{"formula": "CsHf2N3", "sg": "P-3m1", "xc": "DFT (r2SCAN)", "total magnetic moment [μB per formula unit]": 0.00}
{"formula": "diboron trioxide", "sg": "Cc, no. 9", "xc": "hybrid DFT (HSE06)", "total magnetic moment [μB per formula unit]": 0.00}
{"formula": "nickelous oxide", "sg": "P4/nmm, no. 129", "xc": "LDA+U", "remark": "another spin order may be lower", "total magnetic moment [μB per formula unit]": 1.79}
{"formula": "InGaCuO₄ (indium gallium copper oxide)", "sg": "R3m, no. 160", "xc": "DFT (PBE)", "total magnetic moment [μB per formula unit]": 1.01}
{"formula": "AgCuMnSe₄Sn", "sg": "I4̄, no. 82", "xc": "PBEsol+SOC", "remark": "another spin order may be lower", "total magnetic moment [μB per formula unit]": 4.91}
{"formula": "Cs2Pt", "sg": "P63/mmc", "xc": "DFT (r2SCAN)", "total magnetic moment [μB per formula unit]": 0.00}
{"formula": "intermetallic MnIr", "sg": "Pmma, no. 51", "xc": "optB88-vdW", "total magnetic moment [μB per formula unit]": 0.00}
{"formula": "Mo₂S₄SeTe₃V₂", "sg": "Pm, no. 6", "xc": "TM", "remark": "another spin order may be lower", "total magnetic moment [μB per formula unit]": 1.65}
{"formula": "Tl3NbS4", "sg": "I-43m", "xc": "DFT (PBE)", "total magnetic moment [μB per formula unit]": 0.00}
{"formula": "trigonal Na₄O₁₂Ti₅", "xc": "DFT (r2SCAN)", "total magnetic moment [μB per formula unit]": 0.00}
{"formula": "alpha-uranium disilicide", "xc": "DFT (PBE)", "total magnetic moment [μB per formula unit]": 0.00}
{"formula": "Fe3Mn2", "sg": "I4/mmm", "xc": "WC", "remark": "another spin order may be lower", "total magnetic moment [μB per formula unit]": 8.18}
{"formula": "Mn4Nb2O9", "sg": "P-3c1", "xc": "r2SCAN0", "remark": "in its own antiferromagnetic order", "total magnetic moment [μB per formula unit]": 0.00}
{"formula": "RbHoF₄ (rubidium holmium fluoride)", "sg": "P6/mmm, no. 191", "xc": "r2SCAN+rVV10", "remark": "4f moments left out", "total magnetic moment [μB per formula unit]": 0.00}
{"formula": "Co3Al", "sg": "Fm-3m", "xc": "TM", "total magnetic moment [μB per formula unit]": 4.25}
{"formula": "GdZrReB₆ (gadolinium zirconium rhenium boride)", "sg": "Pmma, no. 51", "xc": "DFT (r2SCAN)", "total magnetic moment [μB per formula unit]": 6.97}
{"formula": "Pd3Ni13", "sg": "P-6m2", "xc": "DFT (PBEsol)", "remark": "another spin order may be lower", "total magnetic moment [μB per formula unit]": 9.07}
{"formula": "Ba₇CaNb₄O₂₄V₄", "sg": "Cm, no. 8", "xc": "r2SCAN+U", "total magnetic moment [μB per formula unit]": 0.00}
{"formula": "Ni5Zn2Ge", "sg": "Pmm2", "xc": "DFT (r2SCAN)", "total magnetic moment [μB per formula unit]": 0.00}
{"formula": "Lu₄MnS₇ (lutetium manganese sulfide)", "sg": "Cm, no. 8", "xc": "DFT (r2SCAN)", "total magnetic moment [μB per formula unit]": 0.00}
{"formula": "intermetallic Ni₄RhCu₃", "sg": "P2/c, no. 13", "xc": "DFT (r2SCAN)", "total magnetic moment [μB per formula unit]": 3.17}
{"formula": "Cs₂Se₄Te", "sg": "C2/m, no. 12", "xc": "r2SCAN+rVV10", "total magnetic moment [μB per formula unit]": 0.00}
{"formula": "Zr₅Ni₂Sb (zirconium nickel antimonide)", "sg": "I4/mcm, no. 140", "xc": "DFT (r2SCAN)", "total magnetic moment [μB per formula unit]": 0.00}
{"formula": "Ba2AsCl", "sg": "I41/amd", "xc": "r2SCAN+rVV10", "total magnetic moment [μB per formula unit]": 0.00}